First-principles data

* AlB2-type scandium diboride: WC unit cell volume 29.52 Å³, number of atoms in the cell 3